Compound & Space group & Theory & Remark & Result \\
\hline
Sn3GeTe4 & P3m1, trigonal & rVV10 & - & unit-cell volume 285.2 Å³; number of formula units Z 1 \\
IrPdNi2Ge2 & P4mm, tetragonal & r2SCAN+rVV10 & - & unit cell volume (6 atoms) 78.63 Å³ \\
Ca2Cu3O4Cl2 & I4/mmm, tetragonal & r2SCAN & - & unit cell volume 348.0 Å³; number of formula units Z 2 \\
Ti2Al3 & R-3m, rhombohedral & PET-OMat-S (machine-learned potential) & - & conventional cell volume (hexagonal axes) 249.5 Å³; number of atoms in the cell 15 \\
IrAsO2F6 & Cmmm & HSE06+D3 & - & unit-cell volume 280.2 Å³; number of atoms in the cell 20 \\
CoCl3 & P-31m & r2SCAN+rVV10 & - & unit cell volume 162.7 Å³; number of atoms in the cell 8 \\
MnNi2 & I41/amd, tetragonal & r2SCAN & - & volume of the conventional unit cell (24 atoms) 276.2 Å³ \\
BeCdSn2As4 & I-4, tetragonal & PET-OMAD-S (machine-learned potential) & - & unit cell volume 396.3 Å³; number of formula units Z 2 \\
delafossite CuGaO2 & R-3m & vdW-DF3-opt2 & - & unit cell volume (hexagonal axes) 133.8 Å³; number of atoms in the cell 12 \\
SbScAl2O6 & R3, rhombohedral & SevenNet-0 (machine-learned potential) & - & conventional cell volume (hexagonal axes) 317.4 Å³; number of atoms in the cell 30; volume per atom 10.58 Å³ \\
AgSbCl4 & C2/c, monoclinic & r2SCAN+rVV10 & - & unit cell volume 626.6 Å³; number of formula units Z 4 \\
Zr3FeO & Pm-3m, cubic & PET-OMat-S (machine-learned potential) & not the ground state & cell volume V (Z = 1) 89.24 Å³ \\
FrRbPa2Te6 & Fm-3m, cubic & r2SCAN+rVV10 & - & unit-cell volume 1652 Å³; number of atoms in the cell 40 \\
CuSn3O4 & P4mm, tetragonal & r2SCAN+rVV10 & - & conventional cell volume 130.1 Å³; number of formula units Z 1 \\
ZrTe & P63mc, hexagonal & PET-OMAD-S (machine-learned potential) & - & volume of the conventional unit cell 108.2 Å³; number of formula units Z 2; volume per atom 27.04 Å³ \\
Na2ScTa2O8 & P4/mmm, tetragonal & PBE & - & volume of the conventional unit cell (13 atoms) 199.1 Å³; volume per atom 15.31 Å³ \\